DFT results

formula & symmetry & system & theory & result \\
\hline
tetragonal SnO$_2$ (100)/orthorhombic Zr$_3$N$_4$ (101) heterojunction & - & - & r2SCAN+rVV10 with HSE06 band edges & E$_v$(SnO$_2$) - E$_v$(Zr$_3$N$_4$) -2.29 eV; E$_c$(SnO$_2$) - E$_c$(Zr$_3$N$_4$) -1.39 eV \\
Co$_4$Si (110) & I4/m, #87 & outermost layer a half layer of Si, subsurface Co & r2SCAN & mean of the two principal surface stresses (tension positive) 3.0 N/m \\